DFT results

## RhCoTiHf (F-43m, #216)
r2SCAN meta-GGA results
volume-normalised absorption cross-section of a small spherical particle in water over 400–700 nm: 13 μm²/μm³
volume-normalised absorption cross-section of a small spherical particle in water over 700–1350 nm: 6.7 μm²/μm³

## PdAu2Al6 (Immm)
r2SCAN meta-GGA results
volume-normalised absorption cross-section of a small spherical particle in water over 400–700 nm: 30 μm²/μm³
volume-normalised absorption cross-section of a small spherical particle in water over 700–1350 nm: 1.2 μm²/μm³

## W3Mo (R-3m)
r2SCAN meta-GGA results
volume-normalised absorption cross-section of a small spherical particle in water over 400–700 nm: 10 μm²/μm³
volume-normalised absorption cross-section of a small spherical particle in water over 700–1350 nm: 5.4 μm²/μm³

## ReCaBa2O6 (Fm-3m, #225)
r2SCAN meta-GGA results
volume-normalised absorption cross-section of a small spherical particle in water over 400–700 nm: 0.27 μm²/μm³
volume-normalised absorption cross-section of a small spherical particle in water over 700–1350 nm: 0.76 μm²/μm³

## AlMn5Nb4 (P4/mmm, #123)
r2SCAN meta-GGA results
volume-normalised absorption cross-section of a small spherical particle in water over 400–700 nm: 9.2 μm²/μm³
volume-normalised absorption cross-section of a small spherical particle in water over 700–1350 nm: 3.4 μm²/μm³

## CuTe2 (Pnnm)
r2SCAN+rVV10 results
volume-normalised absorption cross-section of a small spherical particle in water over 400–700 nm: 23 μm²/μm³
volume-normalised absorption cross-section of a small spherical particle in water over 700–1350 nm: 7.2 μm²/μm³

## BiMgLa2 (P4/mmm, #123)
r2SCAN+rVV10 results
volume-normalised absorption cross-section of a small spherical particle in water over 400–700 nm: 15 μm²/μm³
volume-normalised absorption cross-section of a small spherical particle in water over 700–1350 nm: 4.1 μm²/μm³

## Ga3Cu2Ca4 (C2/m, #12)
r2SCAN meta-GGA results
volume-normalised absorption cross-section of a small spherical particle in water over 400–700 nm: 30 μm²/μm³
volume-normalised absorption cross-section of a small spherical particle in water over 700–1350 nm: 5.2 μm²/μm³

## Ga3PdLa (I4mm, #107)
r2SCAN meta-GGA results
volume-normalised absorption cross-section of a small spherical particle in water over 400–700 nm: 17 μm²/μm³
volume-normalised absorption cross-section of a small spherical particle in water over 700–1350 nm: 4.8 μm²/μm³

## Au5Ag2Cu4 (C2/m, #12)
r2SCAN meta-GGA results
volume-normalised absorption cross-section of a small spherical particle in water over 400–700 nm: 31 μm²/μm³
volume-normalised absorption cross-section of a small spherical particle in water over 700–1350 nm: 1.2 μm²/μm³

## ScRe2 (P63/mmc)
r2SCAN meta-GGA results
volume-normalised absorption cross-section of a small spherical particle in water over 400–700 nm: 12 μm²/μm³
volume-normalised absorption cross-section of a small spherical particle in water over 700–1350 nm: 3.4 μm²/μm³

## La3Au2Ga3 (Cmcm)
r2SCAN meta-GGA results
volume-normalised absorption cross-section of a small spherical particle in water over 400–700 nm: 21 μm²/μm³
volume-normalised absorption cross-section of a small spherical particle in water over 700–1350 nm: 6.0 μm²/μm³

## Ag5Zn (P4/mmm)
r2SCAN meta-GGA results
volume-normalised absorption cross-section of a small spherical particle in water over 400–700 nm: 40 μm²/μm³
volume-normalised absorption cross-section of a small spherical particle in water over 700–1350 nm: 0.86 μm²/μm³

## IrSrO3 (C2/c, #15)
r2SCAN meta-GGA results
volume-normalised absorption cross-section of a small spherical particle in water over 400–700 nm: 1.9 μm²/μm³
volume-normalised absorption cross-section of a small spherical particle in water over 700–1350 nm: 14 μm²/μm³

## SnGaPdBa (R3m, #160)
r2SCAN meta-GGA results
volume-normalised absorption cross-section of a small spherical particle in water over 400–700 nm: 22 μm²/μm³
volume-normalised absorption cross-section of a small spherical particle in water over 700–1350 nm: 6.8 μm²/μm³

## Zn3Sc3C (Fd-3m, #227)
r2SCAN meta-GGA results
volume-normalised absorption cross-section of a small spherical particle in water over 400–700 nm: 18 μm²/μm³
volume-normalised absorption cross-section of a small spherical particle in water over 700–1350 nm: 5.3 μm²/μm³

## Ga4PdY (Cmcm, #63)
r2SCAN meta-GGA results
volume-normalised absorption cross-section of a small spherical particle in water over 400–700 nm: 12 μm²/μm³
volume-normalised absorption cross-section of a small spherical particle in water over 700–1350 nm: 3.7 μm²/μm³

## SrAu3In3 (Pmmn)
r2SCAN meta-GGA results
volume-normalised absorption cross-section of a small spherical particle in water over 400–700 nm: 18 μm²/μm³
volume-normalised absorption cross-section of a small spherical particle in water over 700–1350 nm: 3.5 μm²/μm³

## ZnMoTa2 (P4/mmm, #123)
r2SCAN meta-GGA results
volume-normalised absorption cross-section of a small spherical particle in water over 400–700 nm: 9.7 μm²/μm³
volume-normalised absorption cross-section of a small spherical particle in water over 700–1350 nm: 3.4 μm²/μm³

## Al5Pt4Sr2 (Fmmm, #69)
r2SCAN meta-GGA results
volume-normalised absorption cross-section of a small spherical particle in water over 400–700 nm: 19 μm²/μm³
volume-normalised absorption cross-section of a small spherical particle in water over 700–1350 nm: 5.3 μm²/μm³

## FeH3 (iron trihydride) (Pm-3m, #221)
r2SCAN meta-GGA results
volume-normalised absorption cross-section of a small spherical particle in water over 400–700 nm: 18 μm²/μm³
volume-normalised absorption cross-section of a small spherical particle in water over 700–1350 nm: 7.2 μm²/μm³

## Pt2Rh3Nb3 (Pmmm, #47)
r2SCAN meta-GGA results
volume-normalised absorption cross-section of a small spherical particle in water over 400–700 nm: 8.9 μm²/μm³
volume-normalised absorption cross-section of a small spherical particle in water over 700–1350 nm: 2.8 μm²/μm³

## Zn2YBa (P4/mmm, #123)
r2SCAN meta-GGA results
volume-normalised absorption cross-section of a small spherical particle in water over 400–700 nm: 24 μm²/μm³
volume-normalised absorption cross-section of a small spherical particle in water over 700–1350 nm: 7.7 μm²/μm³

## Zn8Mg3Y (P3m1, #156)
r2SCAN meta-GGA results
volume-normalised absorption cross-section of a small spherical particle in water over 400–700 nm: 9.9 μm²/μm³
volume-normalised absorption cross-section of a small spherical particle in water over 700–1350 nm: 3.0 μm²/μm³